r²SCAN predicts that epsilon-tricobalt nitride has a theoretical density of 8.19 g/cm3, a decomposition energy (negative if stable) of 174 meV/atom, an atomization energy per atom of 4.57 eV/atom and a density of states at the Fermi energy of 0.43 per eV per atom. In experiments on Co3N (hexagonal close-packed), the density is 7.92 g/cm³.
r²SCAN gives InTiO [P321] a theoretical density of 6.11 g/cm3, a decomposition energy (negative if stable) of 163 meV/atom, an atomization energy per atom of 5.01 eV/atom and a density of states at the Fermi energy of 0.48 per eV per atom.
r2SCAN+U gives FeSc3O6 [P-6m2] a theoretical density of 4.02 g/cm3 and a decomposition energy (negative if stable) of 137 meV/atom.
r²SCAN predicts that Na4IrPt6Ga6 [Im-3m] has a theoretical density of 11.00 g/cm3, a decomposition energy (negative if stable) of 74 meV/atom, an atomization energy per atom of 4.21 eV/atom and a density of states at the Fermi energy of 0.33 per eV per atom.
r²SCAN predicts that amorphous Ni61Nb21B9Ta9 (remark: a learned potential made the glass) has a density (d) of 9.768 g/cm3 and a formation energy of -0.160 eV/atom.
r²SCAN predicts that NiGe6 [P21] has a theoretical density of 5.85 g/cm3, a decomposition energy (negative if stable) of 63 meV/atom, an atomization energy per atom of 4.00 eV/atom and a density of states at the Fermi energy of 0.10 per eV per atom.
r²SCAN gives HgCu5 [Amm2] a theoretical density of 10.90 g/cm3, an average nearest-neighbor distance ⟨dNN⟩ of 2.523 Å, a cell length a of 4.222 Å, a cell parameter along the b axis of 2.718 Å, a cell parameter along the c axis of 13.77 Å and a shortest Hg nearest-neighbor distance of 2.690 Å.
r²SCAN gives 12H AlON polytypoid (Al6O3N4) [P63/mmc] a theoretical density of 3.44 g/cm3, a decomposition energy (negative if stable) of 90 meV/atom and an atomization energy per atom of 5.97 eV/atom.
r²SCAN gives Sc7Pd2Te2 [Imm2] a theoretical density of 5.25 g/cm3, a decomposition energy (negative if stable) of 10 meV/atom, an atomization energy per atom of 4.57 eV/atom and a density of states at the Fermi energy of 0.83 per eV per atom.
r²SCAN predicts that amorphous Fe65B26Cr9 (remark: a learned potential made the glass) has a mass per unit volume of 7.12 g/cm3.
r2SCAN+rVV10 predicts that amorphous Te40As28Se24Ge8 (remark: a learned potential made the glass) has a mass per unit volume of 5.01 g/cm3.
r²SCAN predicts that IrPd2Pt6 [C2/m] has a theoretical density of 19.3 g/cm3.
r2SCAN+rVV10 predicts that ScIn2S4 [C2/m] has a theoretical density of 4.21 g/cm3, a decomposition energy (negative if stable) of 62 meV/atom and an atomization energy per atom of 4.31 eV/atom.
r²SCAN gives La4Mg3Sn [R-3m] a theoretical density of 4.97 g/cm3, a decomposition energy (negative if stable) of 43 meV/atom, an atomization energy per atom of 3.34 eV/atom and a density of states at the Fermi energy of 1.01 per eV per atom.
r2SCAN+rVV10 predicts that Ba2As [I4/mmm] has a theoretical density of 5.23 g/cm3.
r2SCAN+U predicts that Sr2TiNbO6 [C2/m] has a theoretical density of 5.46 g/cm3.
r²SCAN gives K2IrTaO6 [Fm-3m] a theoretical density of 7.43 g/cm3, a decomposition energy (negative if stable) of 37 meV/atom, an atomization energy per atom of 5.42 eV/atom and a density of states at the Fermi energy of 0.19 per eV per atom.
r²SCAN gives Mg3TiPd4SbTe3 [P-43m] a theoretical density of 6.88 g/cm3, a decomposition energy (negative if stable) of 158 meV/atom and an atomization energy per atom of 3.63 eV/atom.
r²SCAN gives Ta2Zn3Al14Si [C2/m] a theoretical density of 5.10 g/cm3, an atomization energy per atom of 3.79 eV/atom and a density of states at the Fermi energy of 0.363 per eV per atom.
r²SCAN gives Fe7Co16BeSn7P [I4mm] a theoretical density of 8.95 g/cm3, a decomposition energy (negative if stable) of 99 meV/atom, an atomization energy per atom of 4.38 eV/atom and a density of states at the Fermi energy of 0.16 per eV per atom.
r2SCAN+rVV10 gives amorphous Hf70Lu30 oxynitride with 50% N (remark: a learned potential made the glass) a mass per unit volume of 10.0 g/cm3.
r²SCAN gives CsNb5W4Si18N36 [P-6] a theoretical density of 4.47 g/cm3, a decomposition energy (negative if stable) of 41 meV/atom, an atomization energy per atom of 6.17 eV/atom and a density of states at the Fermi energy of 0.14 per eV per atom.
r²SCAN gives Au4Be3 [P4/mmm] a theoretical density of 14.37 g/cm3, a decomposition energy (negative if stable) of 28 meV/atom, an atomization energy per atom of 3.68 eV/atom and a density of states at the Fermi energy of 0.22 per eV per atom.
optB86b-vdW gives PbBi4Te7 [P-3m1] a theoretical density of 7.74 g/cm3 and a decomposition energy (negative if stable) of 1 meV/atom. As measured, it has a density of 7.91 g/cm³ (trigonal, X-ray density).
optB86b-vdW predicts that Ga4SnSb2Se [I-42m] has a theoretical density of 5.26 g/cm3 and a decomposition energy (negative if stable) of 43 meV/atom.
r²SCAN gives Sc2HfWO [P4/mmm] a theoretical density of 9.377 g/cm3, an average nearest-neighbor distance ⟨dNN⟩ of 2.342 Å, a cell length a of 4.282 Å and a mean distance between the tungsten site and the 12 closest atoms of 3.085 Å.
r2SCAN+rVV10 predicts that amorphous Si79Li21 oxide (remark: a learned potential made the glass) has a density (d) of 2.285 g/cm3, a Young modulus of 63.283 GPa, a cation coordination number (mean) of 3.917, a mean bond distance of 1.689 Å and a formation energy of -2.901 eV/atom.
r2SCAN+rVV10 predicts that amorphous SnO2-ZrO2-Ga2O3-WO3 (20.8 mol% ZrO2, 5.2 mol% WO3 and 4.2 mol% Ga2O3, balance SnO2) (remark: a learned potential made the glass) has a density (d) of 6.245 g/cm3, a Young modulus of 120.197 GPa, a cation coordination number (mean) of 5.915, a mean bond distance of 2.066 Å and a formation energy of -2.156 eV/atom.
r2SCAN+rVV10 gives TbIrSe3 [Cmcm] a theoretical density of 9.56 g/cm3 and a decomposition energy (negative if stable) of 51 meV/atom.
r2SCAN+rVV10 gives amorphous Ge32Se28Te21S19 (remark: a learned potential made the glass) a mass per unit volume of 4.24 g/cm3.
r²SCAN gives amorphous Co51Fe26Mo13B10 (remark: a learned potential made the glass) a density (d) of 8.539 g/cm3, a mean coordination number (MCN) of 12.365, a mean bond distance of 2.527 Å and a formation energy of 0.113 eV/atom.
r2SCAN+rVV10 gives amorphous GeO2-Al2O3-TiO2 (19.8 mol% Al2O3 and 7.2 mol% TiO2, balance GeO2) (remark: a learned potential made the glass) a density (d) of 3.815 g/cm3, a Young modulus of 80.583 GPa, a cation coordination number (mean) of 4.384, a mean bond distance of 1.786 Å and a formation energy of -2.227 eV/atom.